| formula | symmetry | case | theory | transition temperature Ttr for the first symmetry change of the mean structure (uMLIP molecular dynamics) [K] |
|---|---|---|---|---|
| Cs2 O12 Ti1 W3 | R-3m, #166 | temperature: 1200 | PET-MAD, by heating in classical dynamics | 600 |